First-principles data

SrCuScTe2S (Cmcm), holes by HSE06 + SOC -> Seebeck coefficient at 900 K (doping 1e+18 per cm³) 553 μV/K, Seebeck coefficient at 900 K (doping 1e+19 per cm³) 398 μV/K, Seebeck coefficient at 900 K (doping 1e+20 per cm³) 217 μV/K, Seebeck coefficient at 900 K (doping 1e+21 per cm³) 76 μV/K
ThRh2 (#194), hole transport by HSE06 + SOC -> Seebeck coefficient at 900 K (doping 1e+18 per cm³) 12 μV/K, Seebeck coefficient at 900 K (doping 1e+19 per cm³) 12 μV/K, Seebeck coefficient at 900 K (doping 1e+20 per cm³) 15 μV/K, Seebeck coefficient at 900 K (doping 1e+21 per cm³) 30 μV/K
CaSb4Te7 (#164), hole transport by HSE06 + SOC -> Seebeck coefficient at 900 K (doping 1e+19 per cm³) 137 μV/K, Seebeck coefficient at 900 K (doping 1e+20 per cm³) 170 μV/K, Seebeck coefficient at 900 K (doping 1e+21 per cm³) 66 μV/K
Hf2Ni2GaSb (#122), hole transport by HSE06 + SOC -> Seebeck coefficient at 900 K (doping 1e+18 per cm³) -106 μV/K, Seebeck coefficient at 900 K (doping 1e+19 per cm³) 134 μV/K, Seebeck coefficient at 900 K (doping 1e+20 per cm³) 323 μV/K, Seebeck coefficient at 900 K (doping 1e+21 per cm³) 149 μV/K